DFT results

According to r²SCAN+U, SrCaCuO3 (C2/m) has a Ca NQCC (absolute value) of 0.756 MHz, a highest-frequency Ca NQR line of 0.159 MHz, an electric field gradient (EFG) V_zz at copper nuclei of 0.53 ×10²¹ V/m², a (V_xx − V_yy)/V_zz at the Cu site of 0.65, a Cu NQCC (absolute value) of 2.81 MHz and a highest-frequency Cu NQR line of 1.50 MHz.
At the r²SCAN+rVV10 level, monoclinic K2CaCu2Br6 (C2/m) shows a Ca NQCC (absolute value) of 0.799 MHz, a highest-frequency Ca NQR line of 0.155 MHz, an electric field gradient (EFG) V_zz at copper nuclei of 10.1 ×10²¹ V/m², a (V_xx − V_yy)/V_zz at the Cu site of 0.04, a Cu NQCC (absolute value) of 54.0 MHz and a highest-frequency Cu NQR line of 27.0 MHz.
At the r2SCAN level, tetragonal Mg4PdZn (I422) shows a Pd NQCC (absolute value) of 93.8 MHz, a highest-frequency Pd NQR line of 28.1 MHz, an electric field gradient (EFG) V_zz at zinc nuclei of -6.52 ×10²¹ V/m², a (V_xx − V_yy)/V_zz at the Zn site of 0.00, a Zn NQCC (absolute value) of 19.2 MHz and a highest-frequency Zn NQR line of 5.77 MHz.
According to r2SCAN, orthorhombic Mg2CuIn (Amm2) has an In NQCC (absolute value) of 256 MHz and a highest-frequency In NQR line of 42.4 MHz.
According to r2SCAN, tetragonal Cr2Mn3Ga (P4/mmm) has a Ga NQCC (absolute value) of 13.9 MHz and a highest-frequency Ga NQR line of 6.97 MHz.
At the r²SCAN+rVV10 level, monoclinic Ba2GaBiP (P21/m) shows a Bi NQCC (absolute value) of 479 MHz, a highest-frequency Bi NQR line of 73.1 MHz, an electric field gradient (EFG) V_zz at phosphorus nuclei of 4.57 ×10²¹ V/m² and a (V_xx − V_yy)/V_zz at the P site of 0.91.
At the r2SCAN level, rhombohedral Th2Fe17H3 (R-3m) shows a H NQCC (absolute value) of 0.012 MHz and a highest-frequency H NQR line of 0.012 MHz.
At the r2SCAN level, tetragonal BaScMg2 (P4/mmm) shows a Sc NQCC (absolute value) of 14.0 MHz, a highest-frequency Sc NQR line of 3.00 MHz, an electric field gradient (EFG) V_zz at magnesium nuclei of -0.29 ×10²¹ V/m², a (V_xx − V_yy)/V_zz at the Mg site of 0.00, a Mg NQCC (absolute value) of 1.41 MHz and a highest-frequency Mg NQR line of 0.423 MHz.
According to r²SCAN+rVV10, Cu2HgI3Br (Cm) has a Br NQCC (absolute value) of 144 MHz and a highest-frequency Br NQR line of 75.0 MHz.
At the r2SCAN level, Ti2CoGa2 (I41/amd) shows a Co NQCC (absolute value) of 25.2 MHz, a highest-frequency Co NQR line of 5.40 MHz, an electric field gradient (EFG) V_zz at gallium nuclei of 6.47 ×10²¹ V/m², a (V_xx − V_yy)/V_zz at the Ga site of 0.87, a Ga NQCC (absolute value) of 26.7 MHz and a highest-frequency Ga NQR line of 15.0 MHz.
According to r2SCAN, orthorhombic TiNiGe (Pnma) has a Ni NQCC (absolute value) of 6.13 MHz, a highest-frequency Ni NQR line of 3.14 MHz, an electric field gradient (EFG) V_zz at germanium nuclei of 3.49 ×10²¹ V/m², a (V_xx − V_yy)/V_zz at the Ge site of 0.53, a Ge NQCC (absolute value) of 16.6 MHz and a highest-frequency Ge NQR line of 2.70 MHz.
At the r2SCAN level, orthorhombic ZrRuZn2 (Pmmn) shows a Ru NQCC (absolute value) of 64.8 MHz, a highest-frequency Ru NQR line of 19.4 MHz, an electric field gradient (EFG) V_zz at zinc nuclei of -2.87 ×10²¹ V/m², a (V_xx − V_yy)/V_zz at the Zn site of 0.76, a Zn NQCC (absolute value) of 8.47 MHz and a highest-frequency Zn NQR line of 2.33 MHz.
According to r2SCAN, rhombohedral Ni3Pb2S2 (R-3m) has a S NQCC (absolute value) of 2.08 MHz and a highest-frequency S NQR line of 1.04 MHz.
At the r2SCAN level, ScZr2Fe4Ge4 (Immm) shows a Zr NQCC (absolute value) of 22.8 MHz, a highest-frequency Zr NQR line of 6.81 MHz, an electric field gradient (EFG) V_zz at iron nuclei of -4.27 ×10²¹ V/m² and a (V_xx − V_yy)/V_zz at the Fe site of 0.06.
At the r²SCAN+rVV10 level, CsKSiTe2S (P-1) shows a K NQCC (absolute value) of 0.960 MHz, a highest-frequency K NQR line of 0.522 MHz, an electric field gradient (EFG) V_zz at silicon nuclei of -2.31 ×10²¹ V/m², a (V_xx − V_yy)/V_zz at the Si site of 0.95, an electric field gradient (EFG) V_zz at sulfur nuclei of -13.2 ×10²¹ V/m² and a (V_xx − V_yy)/V_zz at the S site of 0.53.
At the r2SCAN level, orthorhombic LaPd2Zn10 (Fmmm) shows a Pd NQCC (absolute value) of 108 MHz and a highest-frequency Pd NQR line of 31.9 MHz.